According to r2SCAN, ordered PtPd5As0.5P0.5 (I4/mmm, no. 139) has a cell volume V (28 atoms) of 430.9 Å³.
At the HSEsol level, Al3NiPt4 (I4/mmm) shows a cell volume V of 217.0 Å³ and a number of formula units Z of 2.
At the LDA+U level, rutile TiO2 (P42/mnm, no. 136) shows a cell volume V of 63.01 Å³ and a number of formula units Z of 2.
At the r2SCAN+rVV10 level, Cs3KTe2O6 (P-3, no. 147) shows a cell volume V of 281.2 Å³, a number of formula units Z of 1 and a volume per atom of 23.43 Å³.
According to PBEsol, AlGaSrS4 (P4/nbm, no. 125) has a cell volume V (Z = 2) of 320.6 Å³.
At the PBEsol level, RhY2Mg (P4/mmm, no. 123) shows a cell volume V (Z = 1) of 93.09 Å³.
At the r2SCAN+rVV10 level, IrSr2Ba3 (C2/c, no. 15) shows a cell volume V of 1194 Å³, a number of atoms in the cell of 24 and a volume per atom of 49.76 Å³.
At the SevenNet-l3i5 (machine-learned potential) level, Ca2MgWO6 (P21/c) shows a cell volume V (Z = 2) of 241.2 Å³.
At the r2SCAN level, GaTa2C (R3m, no. 160) shows a cell volume V (hexagonal axes) of 169.7 Å³ and a number of atoms in the cell of 12.
According to r2SCAN, Sc2SiSe (R-3m) has a cell volume V (hexagonal axes) of 247.7 Å³ and a number of atoms in the cell of 12.
According to PBEsol, InScN2 (R-3m, no. 166) has a cell volume V (hexagonal axes) of 285.0 Å³, a number of formula units Z of 6 and a volume per atom of 11.88 Å³.
According to PBE, TaScO4 (I-4m2, no. 119) has a cell volume V (12 atoms) of 159.7 Å³.
At the r2SCAN level, SrLaAl6 (P-6m2) shows a cell volume V (8 atoms) of 184.9 Å³.
At the LDA level, Ag2InGe (P4/mmm) shows a cell volume V of 72.10 Å³, a number of formula units Z of 1 and a volume per atom of 18.02 Å³.
According to PBE, NiCo3Ce2 (R-3m, no. 166) has a cell volume V (hexagonal axes, Z = 3) of 267.5 Å³.
According to r2SCAN+rVV10, Cs2LaBiSe4 (P2/m) has a cell volume V of 277.3 Å³, a number of formula units Z of 1 and a volume per atom of 34.66 Å³.
At the r2SCAN level, Rb4Nb4SbO6(B2O5)3(BO3) (P1) shows a cell volume V of 573.6 Å³ and a number of atoms in the cell of 40.
At the PBEsol level, Mg2Pb10Te5Se6S (I4mm, no. 107) shows a cell volume V of 1408 Å³, a number of formula units Z of 2 and a volume per atom of 29.33 Å³.
According to r2SCAN, RhV (P2/m, no. 10) has a cell volume V (Z = 3) of 80.65 Å³.
According to PBEsol, PdTiTe2S2 (P2/m, no. 10) has a cell volume V of 127.6 Å³ and a number of formula units Z of 1.
At the PBEsol level, RbBC (P63/mmc, no. 194) shows a cell volume V of 75.25 Å³ and a number of formula units Z of 2.
At the r2SCAN+rVV10 level, InOF (Pmmn, no. 59) shows a cell volume V (Z = 2) of 76.44 Å³.
According to PBEsol, zincblende CuBr has a cell volume V (Z = 4) of 174.5 Å³ and a volume per atom of 21.81 Å³.
At the MACE-MPA-0 (machine-learned potential) level, Ga2InPAs2 (I-4m2, no. 119) shows a cell volume V of 295.1 Å³ and a number of atoms in the cell of 12.